DFT (PBE) predicts that cubic Laves phase ZrZn<sub>2</sub> has a unit cell volume (24 atoms) of 404.9 Å³ and a volume per atom of 16.87 Å³. DFT-LDA gives MgCuPdAu in Pmmm a unit cell volume of 57.06 Å³ and a number of formula units Z of 1. DFT (PBEsol) gives Mo3Cr3C in Fd-3m a unit cell volume (112 atoms) of 1371 Å³ and a volume per atom of 12.24 Å³. r2SCAN meta-GGA predicts that rhombohedral BaCeO<sub>3</sub> in R-3c has a unit cell volume (hexagonal axes, Z = 6) of 515.1 Å³. DFT (PBE) gives B2 AuCd a unit cell volume (Z = 1) of 38.83 Å³ and a volume per atom of 19.41 Å³. r²SCAN+rVV10 gives CuTiS<sub>2</sub> in P6<sub>3</sub>/mmc a unit cell volume of 122.2 Å³, a number of formula units Z of 2 and a volume per atom of 15.27 Å³. PBE+D3(BJ) gives gamma-GaSe in R3m a unit cell volume (hexagonal axes, Z = 6) of 294.4 Å³. DFT (PBEsol) gives YTaN2 in Pnma a unit cell volume (16 atoms) of 196.2 Å³. r²SCAN+SOC predicts that Sc<sub>2</sub>GaAl<sub>3</sub> in R-3m has a unit cell volume (hexagonal axes) of 318.5 Å³ and a number of formula units Z of 3. PBE+D3(BJ) predicts that PbMnCl<sub>2</sub>I<sub>2</sub> in P2/m has a unit cell volume (6 atoms) of 189.1 Å³. r2SCAN meta-GGA gives Sn<sub>2</sub>Ge<sub>7</sub>Si in Cm a unit cell volume (20 atoms) of 494.8 Å³. r²SCAN+rVV10 gives BaBrCl in P4/nmm a unit cell volume (Z = 2) of 189.4 Å³. r2SCAN meta-GGA gives Ag<sub>2</sub>ZnCoTeO<sub>6</sub> in C2 a unit cell volume of 305.6 Å³, a number of atoms in the cell of 22 and a volume per atom of 13.89 Å³. r2SCAN meta-GGA gives Fe2AsSe3 in Pm a unit cell volume (6 atoms) of 98.82 Å³. PET-OMAD-S (machine-learned potential) gives TaAs in I4<sub>1</sub>md a unit cell volume (8 atoms) of 136.6 Å³. DFT (PBE) gives VNi<sub>15</sub>Si<sub>4</sub> in P4/mmm a unit cell volume of 215.8 Å³ and a number of formula units Z of 1. DFT (PBE) predicts that wurtzite SiGe in P63mc has a unit cell volume of 87.58 Å³ and a number of formula units Z of 2. r²SCAN+rVV10 predicts that Y2SbO5 in I4mm has a unit cell volume of 232.3 Å³ and a number of formula units Z of 2. MACE-MPA-0 (machine-learned potential) gives La<sub>3</sub>Ti<sub>2</sub>FeO<sub>9</sub> in P4/mmm a unit cell volume (Z = 1) of 186.0 Å³. HSE06 hybrid DFT gives Li<sub>9</sub>MnF<sub>10</sub> in Cmmm a unit cell volume (Z = 4) of 736.8 Å³. DFT (PBEsol) gives Ga3AsN2 in Cmc21 a unit cell volume (Z = 4) of 343.6 Å³. DFT (PBE) predicts that WMoZn<sub>12</sub> in R-3m has a unit cell volume (hexagonal axes) of 683.4 Å³, a number of atoms in the cell of 42 and a volume per atom of 16.27 Å³. r²SCAN+rVV10 gives Ta3Pd6Hg2 in Pmmn a unit cell volume of 366.3 Å³ and a number of atoms in the cell of 22. DFT (PBEsol) gives ZrNbMo2 in P2/m a unit cell volume of 68.22 Å³ and a number of formula units Z of 1.